Calculated properties

At the r²SCAN with HSE06 band edges level, an O vacancy defect in Ag2Ta4O11 (space group No. 167) (36f (0.03, 0.28, 0.53), at equilibrium with the competing phases the host would decompose into) (remark: further charges may be stable) shows a charge-state +2 formation energy (E_F at the VB maximum) of -1.60 eV, a charge-state +1 formation energy (E_F at the VB maximum) of 1.35 eV and a charge-state 0 formation energy (E_F at the VB maximum) of 3.92 eV. According to r²SCAN with HSE06 band edges, a substitutional Zr impurity at the La site in double perovskite La2MgGeO6 (at the allowed chemical potentials that minimize its formation energy) has a charge-state +1 formation energy (E_F at the VB maximum) of -1.34 eV, a charge-state 0 formation energy (E_F at the VB maximum) of 3.61 eV, a charge-state -1 formation energy (E_F at the VB maximum) of 8.95 eV, a charge-state -2 formation energy (E_F at the VB maximum) of 14.51 eV and a charge-state -3 formation energy (E_F at the VB maximum) of 20.15 eV. According to r²SCAN with HSE06 band edges, a substitutional Cr impurity at the In site in LaInS3 (space group No. 62) (at the allowed chemical potentials that minimize its formation energy) has a charge-state +2 formation energy (E_F at the VB maximum) of -1.10 eV, a charge-state +1 formation energy (E_F at the VB maximum) of -0.19 eV, a charge-state 0 formation energy (E_F at the VB maximum) of 0.10 eV and a charge-state -1 formation energy (E_F at the VB maximum) of 1.94 eV. At the r²SCAN with HSE06 band edges level, a substitutional Ni impurity at the Zn site in Dy2ZnS4 (space group No. 62) (at the allowed chemical potentials that minimize its formation energy) shows a charge-state +4 formation energy (E_F at the VB maximum) of 0.62 eV, a charge-state +3 formation energy (E_F at the VB maximum) of 0.25 eV, a charge-state +2 formation energy (E_F at the VB maximum) of 0.21 eV, a charge-state +1 formation energy (E_F at the VB maximum) of -0.24 eV, a charge-state 0 formation energy (E_F at the VB maximum) of 0.34 eV and a charge-state -1 formation energy (E_F at the VB maximum) of 2.39 eV. According to r²SCAN with HSE06 band edges, a substitutional N impurity at the O site in Au2(Se2O5)(SeO3)2 (space group No. 15) (8f (0.1, 0.01, 0.5), at equilibrium with the competing phases the host would decompose into) has a charge-state +3 formation energy (E_F at the VB maximum) of 1.85 eV, a charge-state +2 formation energy (E_F at the VB maximum) of 2.40 eV, a charge-state +1 formation energy (E_F at the VB maximum) of 3.39 eV, a charge-state 0 formation energy (E_F at the VB maximum) of 4.07 eV and a charge-state -1 formation energy (E_F at the VB maximum) of 6.35 eV. According to r²SCAN with HSE06 band edges, interstitial O in spinel zinc gallate (space group No. 227) (at the allowed chemical potentials that minimize its formation energy) has a charge-state +1 formation energy (E_F at the VB maximum) of 2.25 eV, a charge-state 0 formation energy (E_F at the VB maximum) of 3.60 eV, a charge-state -1 formation energy (E_F at the VB maximum) of 7.61 eV and a charge-state -2 formation energy (E_F at the VB maximum) of 11.95 eV. According to r²SCAN with HSE06 band edges, interstitial Ta in β-tantalum oxynitride (space group No. 14) (at the allowed chemical potentials that minimize its formation energy) (remark: further charges may be stable) has a charge-state +5 formation energy (E_F at the VB maximum) of -4.67 eV, a charge-state +4 formation energy (E_F at the VB maximum) of -3.46 eV, a charge-state +3 formation energy (E_F at the VB maximum) of -1.90 eV, a charge-state +2 formation energy (E_F at the VB maximum) of 0.22 eV and a charge-state +1 formation energy (E_F at the VB maximum) of 2.45 eV. At the r²SCAN with HSE06 band edges level, a substitutional N impurity at the O site in AgMoO2(PO4) (space group No. 14) (at (0.04, 0.16, 0.76), Wyckoff 4e, for the growth condition that minimizes the defect's E_f) shows a charge-state -1 formation energy (E_F at the VB maximum) of 5.00 eV.